Simulation summary

Crystal & Space group & Case & Functional & Result \\
\hline
BaNiO3 & P6_3mc & -1% isotropic strain within the (0001) plane & HSE06+BSE & optical gap (lowest bright exciton) 2.759 eV \\
NaZnIrH6 & F-43m & - & HSE06+BSE & optical gap (lowest bright exciton) 4.242 eV; refractive index at 589 nm including excitonic effects 2.522 \\